DFT results

- ZrTl2Se3 in P2_1/m: HSE03 calculated lowest direct band-gap energy E_dir 0.990 eV
- Na4LiI5 in Immm, (010) surface, 12.7 Å film: HSE calculated lowest direct band-gap energy E_dir 4.742 eV
- InAl3AsP3 in R3m: HSE calculated lowest direct band-gap energy E_dir 2.642 eV
- AlHI in Immm, keeping the InHI lattice: evGW0@PBEsol calculated lowest direct band-gap energy E_dir 2.560 eV
- TiHfN2S in I4mm, (001) in-plane biaxial strain of -1%: LC-ωPBE+SOC calculated lowest direct band-gap energy E_dir 6.542 eV, elastic strain energy 2.797 meV/atom, average in-plane normal stress (+ tensile, − compressive) -2.519 GPa
- IrN2 in P2_1/c, (010) in-plane biaxial strain of +2.4%: HISS calculated lowest direct band-gap energy E_dir 2.040 eV, elastic strain energy 32.63 meV/atom, average in-plane normal stress (+ tensile, − compressive) 23.24 GPa
- Li5NBr2 (010) in Immm, d_slab = 6.0 Å: GGA-PBEsol calculated lowest direct band-gap energy E_dir 2.206 eV
- perfluoronaphthalene (C10F8), +2.4% uniaxial strain parallel to [010]: rVV10 calculated lowest direct band-gap energy E_dir 2.953 eV